Calculated properties

According to PBEsol, AgCa2YSe4 (P4/mmm) has a magnetic moment of 0.00 μB per formula unit.

According to r2SCAN+U, Ag2MnV2O8 (Cm) has a magnetic moment of 0.00 μB/formula unit.

According to r²SCAN, MgCN2 (R-3m) has a total spin moment of 0.00 μB per formula unit.

At the optB88-vdW+SOC level, CoNi2Sn (P4/mmm) (remark: another spin order may be lower) shows a net magnetic moment of 1.08 μB per formula unit.

At the PBEsol+SOC level, TaMnIrNi (Pmmm) (remark: another spin order may be lower) shows a net magnetic moment of 1.76 μB/formula unit.

At the rVV10 level, TiMnTe4 (P-3m1) shows a total spin moment of 2.79 μB per formula unit.

According to r2SCAN+U, Cu2SiO4 (P42/mcm) has a magnetic moment per formula unit of 0.00 μB.

According to r²SCAN, Fe4Ge (I4/m) has a net magnetic moment of 10.29 μB per formula unit.

According to r²SCAN, TiTa5C3 (C2/m) has a net moment of 0.00 μB/formula unit.

At the PBE level, Lu2VCrO6 (P4/mmm) (remark: another spin order may be lower) shows a total spin moment of 4.37 μB/formula unit.

At the MS1 level, Nb2Fe3Al (P63/mmc) (remark: other calculations of this phase find no net moment) shows a magnetic moment of 4.41 μB/formula unit.

At the r2SCAN+rVV10 level, Bi4Se5 (R-3m) shows a net magnetic moment of 0.00 μB/formula unit.

At the r2SCAN+rVV10 level, BeGaF5 (C2/c) shows a total magnetization of 0.00 μB per formula unit.

According to r2SCAN+rVV10, KSc3Te4 (R-3m) has a net magnetic moment of 0.00 μB/formula unit.

According to r²SCAN, Ni5P4 (P63mc) has a magnetic moment of 0.00 μB per formula unit.

At the rVV10+SOC level, HfVSe4 (P-3m1) (remark: another spin order may be lower) shows a total spin moment of 1.09 μB per formula unit.

According to r²SCAN, Zr4RhCu (P4/mcc) has a net moment of 0.00 μB/formula unit.

According to HSE06, HfVO4 (Pmc21) (remark: another spin order may be lower) has a total magnetic moment of 1.00 μB per formula unit.

According to HSE06+D3, HgInAlSe4 (I-4) has a magnetic moment of 0.00 μB/formula unit.

At the r²SCAN level, SrCaTiMnO6 (Pmmm) (remark: another spin order may be lower) shows a net moment of 3.0 μB/formula unit.

According to r²SCAN, Gd(SO4)F (P21/c) (remark: the magnetic order is undecided) has a total spin moment of 0.00 μB/formula unit.

At the PBE level, CuSbS2 (C2/m) shows a M_tot per f.u. of 0.00 Bohr magnetons.

According to r²SCAN, LiSn (Fd-3m) has a total magnetic moment per formula unit of 0.00 μB.

At the r²SCAN level, Rb3K4O4 (Amm2) shows a magnetic moment per formula unit of 1.00 μB.

At the r²SCAN level, Cu4VMn3O8 (C2/m) (remark: another spin order may be lower) shows a net moment of 14.00 μB/formula unit.

According to r2SCAN+rVV10, Rb4Ag2PbBi (Amm2) has a magnetic moment of 1.00 μB/formula unit.

According to r²SCAN, SrGd2HfO6 (Cmc21) has a total spin moment of 0.00 μB per formula unit.

At the r²SCAN level, CsAgNpS3 (Cmcm) shows a total spin moment of 3.0 μB per formula unit.

At the PBEsol level, V2CoNiSi2 (R-3m) (remark: another spin order may be lower) shows a total magnetic moment of 1.14 μB per formula unit.

At the r²SCAN level, Ir2NiSi (I4/mcm) shows a total magnetic moment per formula unit of 0.5 μB.

According to r2SCANh, LaSc15In16O48 (R3) has a total spin moment of 0.00 μB/formula unit.

At the r²SCAN level, NaLu2F7 (C2) shows a magnetic moment of 0.00 μB per formula unit.